Simulation summary

crystal & space group & functional & interband ε2 averaged over 800–2500 nm \\
\hline
UN & R3̄m & DFT-r2SCAN & 23 \\
La₂IrGe₃ & Fmmm & DFT-r2SCAN & 25 \\
Nb₂MoIn & P4/mmm & DFT-r2SCAN & 34 \\
Y₃Ga₄ & Cmcm & DFT-r2SCAN & 42 \\
Ba2AuTe3 & Cmcm & r2SCAN+rVV10 & 11 \\
CaYPt2 & Amm2 & DFT-r2SCAN & 15 \\
NiZn₂Si₂ & C2/m & DFT-r2SCAN & 25 \\
Na₂Sn₃Te₆ & C2/m & r2SCAN+rVV10 & 1.7 \\